Simulation summary

CoAuSe2Br4 (C2/c) / r2SCAN+rVV10 / net magnetic moment: 0.00 μB per formula unit
Ir3Co4Rh (P4mm) / LDA (remark: another spin order may be lower) / net magnetic moment: 4.78 μB per formula unit
KS9 (C2) / r2SCAN+rVV10 / net magnetic moment: 0.00 μB per formula unit
LaAg (Pm-3m) / LDA / net magnetic moment: 0.00 μB per formula unit
LiMgPtGe (F-43m) / r²SCAN / net magnetic moment: 0.00 μB per formula unit
KNaH2 (Fd-3m) / rev-vdW-DF2 / net magnetic moment: 0.00 μB per formula unit
NiF3 (R-3) / HSE06 / net magnetic moment: 1.0 μB per formula unit
Ce2Co5P3 (P4mm) / r²SCAN / net magnetic moment: 0.82 μB per formula unit
TlCa6Cl13 (R-3) / r²SCAN / net magnetic moment: 0.00 μB per formula unit
Ba3Zr2Os2O12 (Pn-3m) / HSE06 / net magnetic moment: 0.00 μB per formula unit
Y8InAl7O24 (P-1) / r2SCAN0 / net magnetic moment: 0.00 μB per formula unit
NaNbB4 (Immm) / PBE / net magnetic moment: 0.00 μB per formula unit
Zr3Ni3C (Fd-3m) / r²SCAN / net magnetic moment: 0.00 μB per formula unit
Ti4W6O25 (Cmcm) / r²SCAN / net magnetic moment: 0.00 μB per formula unit
K2MnC2O6 (Fdd2) / r²SCAN / net magnetic moment: 0.00 μB per formula unit
Mg2GdAg (I4/mmm) / PBEsol+U+SOC / net magnetic moment: 0.00 μB per formula unit
Tl2Zn2PuTe4 (C2/m) / r2SCAN+rVV10 / net magnetic moment: 0.00 μB per formula unit
FeP2O7 (P-1) / r2SCAN+U / net magnetic moment: 0.00 μB per formula unit
ErTiSi (P4/nmm) / PBEsol / net magnetic moment: 2.66 μB per formula unit
Rh2TaGa (Fm-3m) / r²SCAN (remark: the magnetic order is undecided) / net magnetic moment: 0.6 μB per formula unit
BaSrCaRuO6 (F-43m) / LDA (remark: not the ground state) / net magnetic moment: 1.2 μB per formula unit
SbVO4 (P21/c) / HSE06 (remark: not the ground state) / net magnetic moment: 2.00 μB per formula unit
D019 MoCo3 / r²SCAN / net magnetic moment: 0.00 μB per formula unit
Gd4GaSbS9 (Aea2) / PBE (remark: in its own antiferromagnetic order) / net magnetic moment: 0.00 μB per formula unit
MoRh18Zn10B8 (P4/mbm) / r²SCAN / net magnetic moment: 0.00 μB per formula unit
KAgNb4P2S20 (P1) / HSEsol / net magnetic moment: 0.00 μB per formula unit
palladium monoselenide (P4_2/m) / r²SCAN / net magnetic moment: 0.00 μB per formula unit
cobalt monoaluminide (P3m1) / r²SCAN (remark: another spin order may be lower) / net magnetic moment: 1.54 μB per formula unit
Ag2CoGe2Te5 (P-3) / r2SCAN+rVV10 / net magnetic moment: 0.00 μB per formula unit
TiCrC2 (R-3m) / PBEsol / net magnetic moment: 0.00 μB per formula unit
Tl2SiS3 (P-1) / r²SCAN / net magnetic moment: 0.00 μB per formula unit
Gd3SbO7 (Cmcm) / PBEsol (remark: other calculations of this phase find no net moment) / net magnetic moment: 21.00 μB per formula unit